LaSc2Ni (space group P4/mmm) / r2SCAN+rVV10 / cell volume 89.95 Å³ / number of formula units Z 1
PtFe₆Mn (space group P4/mmm, #123) / MACE-MPA-0 (machine-learned potential) / cell volume 100.3 Å³ / number of formula units Z 1
silicon carbide (space group P6₃/mmc, #194) / PBE / cell volume (4 atoms) 34.12 Å³
CaAgTe2 (space group P4/mmm) / SevenNet-l3i5 (machine-learned potential) / cell volume (4 atoms) 117.2 Å³
monoclinic sodium antimony disulfide (space group C2/c, #15) / vdW-DF-cx / cell volume (16 atoms) 376.8 Å³
VO (space group Pmmn) / r2SCAN+U / cell volume (4 atoms) 40.04 Å³
Ga₃AlN₂As₂ (space group P3m1, #156) / MACE-MPA-0 (machine-learned potential) / cell volume 138.0 Å³ / number of formula units Z 1
MoTiGe₂ (space group Imm2, #44) / r2SCAN / cell volume (Z = 2) 122.5 Å³